Computed values

| Formula | Symmetry | Case | Functional | Remark | Result |
|---|---|---|---|---|---|
| CuSrTeF | P4/nmm, #129 | hole carriers | r2SCAN + SOC | - | Seebeck coefficient at 300 K (doping 1e+18 per cm³) 498 μV/K; Seebeck coefficient at 300 K (doping 1e+19 per cm³) 301 μV/K; Seebeck coefficient at 300 K (doping 1e+20 per cm³) 118 μV/K; Seebeck coefficient at 300 K (doping 1e+21 per cm³) 49 μV/K |
| VTlK2O4 | Pmmn, #59 | - | r2SCAN | - | field gradient Vzz (K) -1.53 ×10²¹ V/m²; field gradient's asymmetry (K) 0.67; quadrupole coupling size (K) 2.23 MHz; highest NQR line (K) 1.19 MHz; field gradient Vzz (Tl) -19.6 ×10²¹ V/m²; field gradient's asymmetry (Tl) 0.24 |
| Ba6PtP | C2/m | - | r2SCAN+rVV10 | - | electrons per atom (filled shells, Ba 5p) 6.0; band centre from the Fermi level (filled shells, Ba 5p) -14.45 eV; electrons per atom (filled shells, Pt 5d) 9.5; band centre from the Fermi level (filled shells, Pt 5d) -3.13 eV; electrons per atom (filled shells, P 3p) 5.0; band centre from the Fermi level (filled shells, P 3p) -2.08 eV |
| Ba3Ag2Zn2P4 | P-3m1 | electrons | r2SCAN + SOC | The undoped crystal's own electrons and holes change the coefficient by 10 μV/K or more up to 10²⁰ per cm³ at 300 K, up to 10²⁰ at 600 K and up to 10²⁰ at 900 K, and the second set's often at heavier doping and lower temperature too. Those values, of which some even have their sign reversed, hang on the overlap, and on giving electrons and holes the same relaxation time. r2SCAN can close a real gap | highest power factor over relaxation time (900 K) 41 ×10¹⁰ W/(m K² s) |
| Al2SbAs | P-4m2, #115 | hole carriers | HSE06 + SOC | - | highest power factor over relaxation time (300 K) 6.4 ×10¹⁰ W/(m K² s); highest power factor over relaxation time (600 K) 24 ×10¹⁰ W/(m K² s); highest power factor over relaxation time (900 K) 54 ×10¹⁰ W/(m K² s) |
| amorphous Sr39Ta31Zr30 oxide | - | - | r2SCAN+rVV10 | a learned potential made the glass; this method failed its lab check; its conductivities tend to be low | Allen-Feldman thermal conductivity at 300 K 0.660 W/(m K); thermal diffusivity at 300 K 0.305 mm²/s |
| Ir8Ni | I4/mmm, #139 | Mössbauer hyperfine parameters of 193Ir | r2SCAN | - | mean isomer shift against Ir metal 0.18 mm/s |
| FeLa2Ge4 | Amm2, #38 | - | PBEsol | - | density of states within about 0.2 eV of the Fermi level 0.656 states/eV per atom; spin polarisation near the Fermi level -22.57 %; largest spin moment on one atom 1.362 μB |